Crystal	Symmetry	Case	Theory	Remark	Result
Mn5WP6O24	P1, triclinic	-	r²SCAN+U	-	mean atomic volume 12.7 Å³/atom
Al2GaMn	I4/mmm, tetragonal	-	HISS	-	magnetic moment 0.93 Bohr magnetons per atom
magnesium telluromolybdate	P21212, orthorhombic	antisite molybdenum on the tellurium sublattice (Mo_Te)	HSE06 hybrid DFT	-	charge-state transition level (+/2+) referenced to the VBM 1.68 eV; charge-state transition level (+/2+) under the CBM 2.52 eV; charge-state transition level (0/+) referenced to the VBM 2.51 eV; charge-state transition level (0/+) under the CBM 1.68 eV; charge-state transition level (-/0) referenced to the VBM 3.33 eV; charge-state transition level (-/0) under the CBM 0.86 eV
CuYOSe	P4/nmm, tetragonal	hole transport	r²SCAN with spin–orbit coupling	-	maximum power factor divided by relaxation time at room temperature 12 ×10¹⁰ W/(m K² s); maximum power factor divided by relaxation time at 600 K 28 ×10¹⁰ W/(m K² s); maximum power factor divided by relaxation time at 900 K 41 ×10¹⁰ W/(m K² s)
Pd3AgS4(101)	P42/m, tetragonal	-	r2SCAN meta-GGA	-	surface energy σ 0.78 J/m^2
Au2GeBi	R3m	-	r2SCAN meta-GGA	-	perceptual lightness L* 89; redness (a*) -1; CIELAB b* 1; colour coordinate C* (CIELAB) 1
beryllium oxide	F-43m, cubic	at 600 K	r2SCAN meta-GGA	-	median heat-carrier MFP 34 nm; median v_g of heat-carrying phonons 6.9 km/s; median τ of heat-carrying phonons 4.6 ps
LiSbS2	C2/c	holes	HSE06 with spin–orbit coupling	-	maximum power factor divided by relaxation time at room temperature 2.5 ×10¹⁰ W/(m K² s); maximum power factor divided by relaxation time at 600 K 7.0 ×10¹⁰ W/(m K² s); maximum power factor divided by relaxation time at 900 K 17 ×10¹⁰ W/(m K² s)
Fe3NiP4	Pm	-	r²SCAN with spin–orbit coupling	-	total spin magnetisation (μ₀M_spin) 0.20 T
CuTlLiBr4	P-1, triclinic	-	r²SCAN+U+rVV10	-	magnetic moment 0.00 Bohr magnetons per atom
Hf4CN3(10-10)	P63mc, hexagonal	-	r2SCAN meta-GGA	-	surface energy σ 2.09 J/m^2
CdTe/Zn0.25Mg0.75Te on Cd0.6875Mg0.3125Te(001)	-	-	HSE06 with spin–orbit coupling	-	E_c(Zn0.25Mg0.75Te) - E_c(CdTe) 0.771 eV; E_v(CdTe) - E_v(Zn0.25Mg0.75Te) 0.457 eV; calculated E_g(CdTe) 1.26 eV; calculated E_g(Zn0.25Mg0.75Te) 2.49 eV
Bi2Ba6PS	P21/c, monoclinic	-	r²SCAN+rVV10	-	electronic DOS at the Fermi energy 0.39 per eV per atom
ZnAu2Y	Pnma, orthorhombic	-	r2SCAN meta-GGA	-	ε_1 at 633 nm -6.1; ε_2 at 633 nm 16
Zr2GaGe	P21/m	-	r2SCAN meta-GGA	-	C46 29.1 GPa
AuRhNiTi	Pmmm, orthorhombic	-	r2SCAN meta-GGA	-	Ni quadrupolar coupling magnitude 12.0 MHz; max. NQR freq. (Ni) 6.34 MHz; EFG tensor eigenvalue V_zz for Rh -8.42 ×10²¹ V/m²; EFG asymmetry parameter η at the Rh site 0.22
C12H10Cl2N2S2	Cc, monoclinic	-	r²SCAN+rVV10 shifted to the HSE06 gap	-	refractive index in the long-wavelength limit 1.96; ε_inf 3.83; refractive index n (λ = 589 nm) 2.06; optical anisotropy Δn in the long-wavelength limit 0.350; birefringence Δn at 589 nm 0.421; reciprocal dispersive power 10
CoCrB2O6	R-3, rhombohedral	at 300 K	r²SCAN+U	-	cubic force at classical thermal amplitudes (% of harmonic) 12; percent 4-phonon contribution to τ⁻¹ of heat-carrying phonons 2; coherence contribution to lattice thermal conductivity in percent 1
niobium(100) contact to 1L molybdenum ditelluride	-	-	r²SCAN+rVV10	the sheet didn't stay whole	rigid work of separation 1.95 J/m^2; work function Φ of the contact 3.65 eV; change in vacuum level upon adsorption of the 2D material 0.627 eV
AlInSe2	C2/c, monoclinic	-	DFT (PBEsol)	-	ΔH_f -0.64 eV atom⁻¹
InPtLi2	F-43m, cubic	-	DFT (PBEsol)	-	incompressibility 82 GPa
Cu2ZrSe2S	C2/m	-	r2SCAN meta-GGA	-	mean energy of the filled sulfur 3p states measured from the valence band edge -3.49 eV
Ag2SrRb2H6	R-3m, rhombohedral	-	r²SCAN with spin–orbit coupling	-	r2SCAN-calculated gap including spin-orbit effects 2.14 eV
Bi3RbO4Cl2	Amm2, orthorhombic	-	HSE06 hybrid DFT	-	calculated smallest direct gap 3.69 eV; calculated E_g (with SOC) 3.18 eV; calculated minimum vertical band gap in the presence of SOC 3.39 eV
TmCsO2	R-3m, rhombohedral	-	DFT (PBEsol)	-	density of states within about 0.4 eV of the Fermi energy 1.407 states/eV per atom; electron spin polarization in an energy window around E_F -99.73 %; largest atomic spin magnetic moment 1.770 Bohr magnetons
Ca2FeNbO6	P21/c	-	r²SCAN+U	-	distance between the nearest niobium and oxygen atoms 1.98 Å; distance between the nearest iron and oxygen atoms 2.02 Å; distance between the nearest calcium and oxygen atoms 2.33 Å
glassy O-Al-Hf (25 at.% Al and 12.5 at.% Hf, balance O)	-	substitutional gallium on the aluminum site (Ga_Al), mean over sites	HSE06 hybrid DFT	this method missed its lab check; a learned potential made the glass; only 3 of 6 sites gave a value; often inside a band	vertical transition level (-1 → -2) relative to the valence band maximum 6.09 eV; energy separation from the vertical -1 → -2 level up to the conduction band edge -0.38 eV
Fe2Pb2MgS5	R3m, rhombohedral	-	DFT (PBEsol)	-	softest optical mode frequency at q = 0 (negative if unstable) 38.82 cm-1
Ti4Hf8ScMg3N16	I4/mmm, tetragonal	-	r2SCAN meta-GGA	-	highest magnetic moment on any atom 0.33 Bohr magnetons; saturation magnetic polarisation J_s 0.00 T; absolute spin polarisation at the Fermi level 0.00 %; lowest energy among non-FM spin configurations, referenced to FM -9 meV per magnetic atom
NiYC2	Amm2, orthorhombic	-	r2SCAN meta-GGA	-	magnetic moment 0.00 Bohr magnetons per atom
CuRhF5	C2/c	-	r²SCAN+rVV10	-	CB effective mass m_n* within the layers 28 m₀; electron DOS effective mass 17 m₀; effective DOS N_c (T = 300 K) 1.8e+21 cm⁻³; separation between the lowest conduction band and the next one of the same spin 0.00 eV; effective mass (holes) 5.0 m₀; effective hole mass in the layer plane 3.3 m₀
ThCr2Si2-type Ir2YSi2	-	-	r2SCAN meta-GGA	-	% change in a per 1% change in cell volume 0.30; percent change in lattice parameter c per 1% change in volume 0.40